Computed values

Within r2SCAN+rVV10, a Co(0001) coating on PbF2(110) is found to have a spacing of 2.12 Å.

Within r2SCAN+rVV10, a CuZn(110) coating on GaPO4(01−12) is found to have a spacing of 2.02 Å.

a Pt(111) coating on Ni2Si(210) was studied in r2SCAN+rVV10, where its spacing equals 1.74 Å.

Within r2SCAN+rVV10, a Pd(001) coating on diamond-structured C(111) is found to have a spacing of 1.87 Å.